ZnSn<sub>x</sub>Ge<sub>1−x</sub>P<sub>2</sub> (x = 0.5) in #122, configurationally random alloy
functional: r²SCAN
average Sn–P nearest-neighbor distance: 2.50 Å
average Ge–P nearest-neighbor distance: 2.35 Å